Simulation summary

Compound & Symmetry & Theory & G [GPa] & Young modulus [GPa] & Negative ratio of transverse to axial strain & Theoretical density [g/cc] & Modulus of hydrostatic compression [GPa] & Universal elastic anisotropy index \\
\hline
MgHfCoRh & F$\bar{4}$3m & DFT-r2SCAN & 64.8 & 168 & 0.30 & 9.89 & 138 & 0.16 \\
ZrInAl$_{2}$ & I$\bar{4}$m2 & DFT-r2SCAN & 77.3 & 185 & 0.19 & 5.69 & 101 & 0.45 \\